First-principles data

Formula & Symmetry & Method & Remark & Total magnetic moment per formula unit [μB] \\
\hline
Co$_2$Al$_3$ & I4/mmm & r2SCAN & other calculations of this phase find no net moment & 1.16 \\
CrGaS$_2$Br$_2$ & Pmm2 & LDA & another spin order may be lower & 3.0 \\
LiClO$_4$·H$_2$O & P1 & r2SCAN+rVV10 & - & 0.00 \\
AgSnCrSe$_3$ & Cmcm & vdW-DF2 & other calculations of this phase find no net moment & 3.0 \\
L21 MnNi$_2$Ge & - & LDA & - & 4.03 \\
C$_9$H$_{10}$EuNO$_{12}$ & P$\bar{1}$ & r2SCAN+rVV10 & - & 6.00 \\
Ba$_2$ThTa$_2$N$_6$ & I4/mmm & r2SCAN & - & 0.00 \\
CaCrRuP$_2$ & I$\bar{4}$m2 & r2SCAN & - & 2.64 \\